orthorhombic potassium aurate (010) on top of orthorhombic BaPdS2 (110) by r2SCAN+rVV10 => work of separation per unit area 0.73 J m⁻², shortest film–substrate distance 3.01 Å, interfacial dipole energy -1.37 eV
hexagonal hafnium (0001) on top of tetragonal barium orthostannate (001) by r2SCAN+rVV10 (remark: this method failed a lab check: work of separation) => work of separation per unit area 1.11 J m⁻²
monoclinic hafnium tritelluride (001) on top of monoclinic gallium oxide (100) by r2SCAN+rVV10 (remark: this method failed a lab check: work of separation) => work of separation per unit area 0.37 J m⁻²
I41/amd YPO4(100) on Fm-3m ZrO2(111) by r2SCAN+rVV10 => work of separation per unit area 1.46 J m⁻², shortest film–substrate distance 2.15 Å, interfacial dipole energy 0.377 eV
cubic silver phosphate (110) on top of tetragonal InGaAs2 (100) [zincblende (110)] by r2SCAN+rVV10 => work of separation per unit area 1.13 J m⁻², shortest film–substrate distance 1.92 Å, interfacial dipole energy 0.384 eV
P63/mmc PtSb(10-11) on P21/m ZrS3(001) by r2SCAN+rVV10 (remark: this method failed a lab check: work of separation) => work of separation per unit area 0.68 J m⁻²
orthorhombic SrCaSi (001) on top of rhombohedral KNdS2 (10-11), fit 2 by r2SCAN+rVV10 => work of separation per unit area 0.688 J m⁻², shortest film–substrate distance 2.76 Å, interfacial dipole energy 0.150 eV
L12 ScRh3 (100) on top of orthorhombic YCuS2 (100) by r2SCAN+rVV10 (remark: this method failed a lab check: work of separation) => work of separation per unit area 2.38 J m⁻²
Pnma NiGe(101) on R-3m Ba2NF(0001) by r2SCAN+rVV10 (remark: this method failed a lab check: work of separation) => work of separation per unit area 0.920 J m⁻²
tetragonal barium peroxide (001) on top of tetragonal copper cadmium tin sulfide (001) by r2SCAN+rVV10 => work of separation per unit area 0.50 J m⁻², shortest film–substrate distance 2.19 Å, interfacial dipole energy -0.89 eV
rhombohedral PdCoO2 (0001) on top of B27-TiB (101) by r2SCAN+rVV10 => work of separation per unit area 5.73 J m⁻², shortest film–substrate distance 2.31 Å, work function difference (PdCoO2 minus TiB) 0.73 eV
Fm-3m Au(111) on R-3 CaPdF6(01-12) by r2SCAN+rVV10 (remark: this method failed a lab check: work of separation) => work of separation per unit area 0.525 J m⁻²
F-43m ZrCoBi(110) on P21/c As2Se3(010) by r2SCAN+rVV10 => work of separation per unit area 1.41 J m⁻², shortest film–substrate distance 2.32 Å, interfacial dipole energy -0.661 eV
rock-salt sodium iodide (100) on top of tetragonal rubidium azide (001) by r2SCAN+rVV10 => work of separation per unit area 0.371 J m⁻², shortest film–substrate distance 2.52 Å, interfacial dipole energy -0.00690 eV
orthorhombic palladium disulfide (001) on top of cubic manganese selenide (100) by r2SCAN+rVV10 => work of separation per unit area 0.62 J m⁻², shortest film–substrate distance 2.82 Å, interfacial dipole energy -0.20 eV
F-43m ScPtSb(110) on Fm-3m Xe(110) by r2SCAN+rVV10 => work of separation per unit area 0.227 J m⁻², shortest film–substrate distance 3.27 Å, interfacial dipole energy 1.07 eV